First-principles data

Formula	Symmetry	Case	Method	Remark	Average electron speed at the Fermi level [10⁵ m/s]
InPb2	I4/mmm	-	DFT (LDA)	doubtful	11.70
AuAg	Pm-3m	-	HSE03	doubtful	14.62
W3Cr	Fm-3m	-	DFT-HSE06	doubtful	4.227
MgScZr	P3m1	-	DFT-HSE06	doubtful	2.255
PdAuGa2	P4/mmm	-	DFT (LDA)	doubtful	9.371
AgIn2Sn	Cm	-	DFT (LDA)	-	9.430
Ta3Ga	P4/mmm	-	DFT-r2SCAN	doubtful	4.261
B2 AlPt	-	-	DFT-r2SCAN	doubtful	9.709
alpha-Ta2C	P-3m1	under biaxial strain of -0.8% in the (11-20) plane	DFT-PBEsol	doubtful	4.101
Sc2RuFe	P4/mmm	-	WC	doubtful	2.941
InNbPt2	P4/mmm	-	TPSS	doubtful	4.241